With r²SCAN, we obtain for SrNiRhSn2 [P4/nmm] a DOS at E_F with SOC of 0.43 per eV per atom. Calculations on AuGaTe2 [I-42d] with r2SCAN+rVV10 yield a DOS at E_F with SOC of 0.001 per eV per atom. With r²SCAN, we obtain for Sc3Rh2Au [P4/mmm] a DOS at E_F with SOC of 0.41 per eV per atom. With r²SCAN, we obtain for La6Ir3Pt [P2_1/m] a DOS at E_F with SOC of 0.65 per eV per atom and a cohesive energy E_c including the spin-orbit interaction of 5.54 eV atom⁻¹. Calculations on AgSb4Se7 [P-3m1] with r2SCAN+rVV10 yield a DOS at E_F with SOC of 0.30 per eV per atom. With r²SCAN, we obtain for V3Mo3Sn2 [R32] a DOS at E_F with SOC of 0.46 per eV per atom. With r²SCAN, we obtain for Ta4PtSi [P4/mcc] a DOS at E_F with SOC of 0.82 per eV per atom and a cohesive energy E_c including the spin-orbit interaction of 7.18 eV atom⁻¹. With r²SCAN, we obtain for BaSr4Ir [C2/m] a DOS at E_F with SOC of 0.64 per eV per atom.